Computed values

crystal	symmetry	method	signed inversion gap at the r2SCAN level (positive if normal, negative if inverted) [eV]
GeIn$_2$S	I$\bar{4}$2d, No. 122	r2SCAN with spin-orbit coupling	0.40